First-principles data

r2SCAN predicts that Ni2Co2RuSi10 (I4mm) has a conventional cell volume (30 atoms) of 393.0 Å³.
SevenNet-0 (machine-learned potential) gives ordered Sr0.5Ca0.5ZnTeO5 (C2) a unit cell volume of 443.8 Å³ and a number of atoms in the cell of 32.